Ag2Cu7Sn3 in P3m1 was studied in MACE-MPA-0 (machine-learned potential), where its cell volume V (Z = 1) equals 188.4 Å³. Sr2(NO3)(OH)3 in P-62m was studied in HSE06, where its volume of the unit cell (Z = 1) equals 136.1 Å³ and its volume per atom equals 11.34 Å³. Within r²SCAN+SOC, LaScIn4 in P6/mmm is found to have a unit cell volume (6 atoms) of 153.5 Å³ and a volume per atom of 25.59 Å³. Cs2MnCl6 in Fm-3m was studied in r²SCAN+U+rVV10, where its cell volume equals 1030 Å³ and its number of atoms in the cell equals 36. CuHfKTe3 in Cmcm was studied in r²SCAN+rVV10, where its unit cell volume equals 685.7 Å³ and its number of atoms in the cell equals 24. Within HSE06, Na2PtS2 in Cmc21 is found to have a cell volume V of 404.0 Å³, a number of atoms in the cell of 20 and a volume per atom of 20.20 Å³. LuF3 in Pnma was studied in r2SCAN, where its conventional cell volume equals 185.4 Å³, its number of formula units Z equals 4 and its volume per atom equals 11.59 Å³. Within r²SCAN+U, KMnPO4·H2O in Pmn21 is found to have a conventional cell volume (20 atoms) of 230.4 Å³ and a volume per atom of 11.52 Å³. Within r²SCAN+rVV10, GeW2S6 in P-3m1 is found to have a volume of the conventional unit cell of 167.4 Å³ and a number of formula units Z of 1. Sn2CGe in Pm was studied in PBEsol, where its unit cell volume (8 atoms) equals 153.5 Å³. CaNO2Ta in I4/mcm was studied in r2SCAN, where its unit cell volume (Z = 4) equals 242.8 Å³. PtS4Sn in C2/m was studied in r²SCAN+rVV10, where its cell volume V equals 251.3 Å³ and its number of formula units Z equals 2. Within PBE+D3(BJ), MoS4Ti in P-6m2 is found to have a unit-cell volume (Z = 1) of 106.4 Å³ and a volume per atom of 17.73 Å³. Ge2HfZr in Pmmn was studied in PBE, where its unit cell volume equals 153.4 Å³, its number of formula units Z equals 2 and its volume per atom equals 19.18 Å³. Within BEEF-vdW, La2Pd in C2/m is found to have a conventional cell volume of 367.6 Å³ and a number of atoms in the cell of 12. Within HSE06+D3, NO2 in P-1 (remark: doubtful: two programs disagree under rVV10) is found to have a cell volume V of 81.01 Å³, a number of atoms in the cell of 6 and a volume per atom of 13.50 Å³. Within HSE06, AsCa2InN4 in P21 is found to have a volume of the unit cell of 229.4 Å³, a number of atoms in the cell of 16 and a volume per atom of 14.34 Å³. SbTe2 in P3m1 was studied in r²SCAN+D4, where its conventional cell volume equals 598.1 Å³ and its number of formula units Z equals 6. C2MoTi in P63/mmc was studied in r2SCAN, where its conventional cell volume (8 atoms) equals 80.72 Å³. MoFe2Al in I4/mmm was studied in SevenNet-l3i5 (machine-learned potential) (remark: doubtful), where its unit-cell volume (Z = 2) equals 100.3 Å³. Within r²SCAN+U, Cu2O4PdZn in Cmmm is found to have a volume of the unit cell of 183.0 Å³ and a number of atoms in the cell of 16. Within r2SCAN, Li2NiFeO4 in P2/m is found to have a unit cell volume (Z = 1) of 69.68 Å³. Bi2O2S in Pnnm was studied in PBEsol, where its cell volume V (10 atoms) equals 173.8 Å³ and its volume per atom equals 17.38 Å³. CaFI in P4/nmm was studied in PET-MAD-S 1.6 (machine-learned potential), where its unit-cell volume equals 149.1 Å³ and its number of formula units Z equals 2. Within MACE-MPA-0 (machine-learned potential), AlBN3Y in P3m1 is found to have a unit-cell volume of 140.6 Å³, a number of atoms in the cell of 12 and a volume per atom of 11.72 Å³. InAl2 in P-3m1 was studied in PBEsol, where its cell volume equals 58.73 Å³ and its number of atoms in the cell equals 3. CoFeMn in Pnma was studied in r2SCAN, where its unit-cell volume equals 148.7 Å³ and its number of formula units Z equals 4. ScNiAs in F-43m was studied in r2SCAN, where its cell volume equals 194.4 Å³ and its number of formula units Z equals 4. Within PBEsol, BaSb2W in I4/mmm is found to have a volume of the conventional unit cell (Z = 4) of 441.8 Å³. Within PBEsol+U, Ge3PbSSe3 in Cm is found to have a conventional cell volume of 367.1 Å³ and a number of atoms in the cell of 16. Within PBE, Bi2SbSr3V in Cmce is found to have a cell volume V (56 atoms) of 2025 Å³ and a volume per atom of 36.16 Å³. Within r2SCAN, Mg2Sn5Te8 in R-3m is found to have a unit-cell volume (hexagonal axes) of 1502 Å³ and a number of atoms in the cell of 45.